Calculated properties

Compound & Symmetry & Functional & Remark & Result \\
\hline
K2PdP2 & Cmcm & r²SCAN+rVV10 & - & cell volume (Z = 4) 514.0 Å³ \\
Mg2PtPd3 & Cmmm & GGA-PBEsol & - & cell volume 182.2 Å³; number of atoms in the cell 12 \\
CeMoB4 & Cmmm & r²SCAN & - & cell volume 262.6 Å³; number of atoms in the cell 24; volume per atom 10.94 Å³ \\
CrAg8 & I4/mmm & HSE & - & cell volume (Z = 2) 318.5 Å³; volume per atom 17.69 Å³ \\
CdCl2-type NiI2 & - & rev-vdW-DF2 & not the ground state & cell volume (hexagonal axes) 259.9 Å³; number of formula units Z 3 \\
Ta2Ni3Ge & P63/mmc & GGA-PBE & - & cell volume 161.0 Å³; number of atoms in the cell 12; volume per atom 13.42 Å³ \\
HfTiCN & P4/mmm & GGA-PBEsol & - & cell volume (4 atoms) 42.99 Å³ \\
rock-salt InSe & Fm-3m & r²SCAN & - & cell volume (Z = 4) 201.1 Å³ \\
Ba2Si & Pnma & HSE & - & cell volume (12 atoms) 463.4 Å³ \\
D022 TiAl3 & - & PBE0 & - & cell volume (8 atoms) 124.9 Å³; volume per atom 15.61 Å³ \\
NiAlSn & F-43m & GGA-PBEsol & - & cell volume (12 atoms) 203.0 Å³; volume per atom 16.92 Å³ \\
Ag2CuAu9 & C2/m & PET-OMat-S (machine-learned potential) & - & cell volume (24 atoms) 418.5 Å³; volume per atom 17.44 Å³ \\